Simulation summary

TlPrTe2 in R-3m by r2SCAN with spin–orbit coupling (remark: The undoped crystal's own electrons and holes change the coefficient by 10 μV/K or more up to 10¹⁸ per cm³ at 900 K, and the second set's often at heavier doping and lower temperature too. Those values hang on the gap, and on giving electrons and holes the same relaxation time. r2SCAN usually makes a gap too narrow. In the DFT code and without spin-orbit coupling, HSE06 gives these bands a gap of 0.95 eV) -> thermoelectric power of the undoped crystal at 600 K with density-of-states scattering 538 μV/K, thermoelectric power of the undoped crystal at 900 K with density-of-states scattering 355 μV/K
SrBaNI in R-3m by DFT-HSE06 -> theoretical E_gap 2.36 eV
C12H8O4 in P-1 by r2SCAN+rVV10 -> theoretical min. direct gap 2.61 eV
(10-1)-oriented Bi2CaO4 surface in C2/c, outermost layer O, subsurface O and Ca2Bi2, from the bulk band edges by DFT-HSE06 -> surface electron affinity 1.96 eV
C5H6N2 in P212121 by r2SCAN+rVV10 -> bulk modulus 13 GPa
tetragonal Zr3Te(110)/α-CdP2(100) interface by r2SCAN+rVV10 (remark: this method failed a lab check: work of separation) -> separation work 3.11 J m-2
SnScAgS4 in Imma, electrons in the conduction band by r2SCAN with spin–orbit coupling (remark: The undoped crystal's own electrons and holes change the coefficient by 10 μV/K or more up to 10¹⁸ per cm³ at 600 K and up to 10¹⁹ at 900 K, and the second set's often at heavier doping and lower temperature too. Those values hang on the gap, and on giving electrons and holes the same relaxation time. r2SCAN usually makes a gap too narrow. HSE06 gives these bands a gap of 0.92 eV) -> Seebeck coefficient α for a doping density of 1e+18/cm³ at 600 K -239 μV/K, Seebeck coefficient α for a doping density of 1e+19/cm³ at 600 K -210 μV/K, Seebeck coefficient α for a doping density of 1e+20/cm³ at 600 K -86 μV/K
P31c Ge3N4(10-10) on F-43m AlAs(110) by r2SCAN+rVV10 -> separation work 2.43 J m-2, smallest cross-interface atomic separation 1.83 Å, interfacial dipole shift 0.11 eV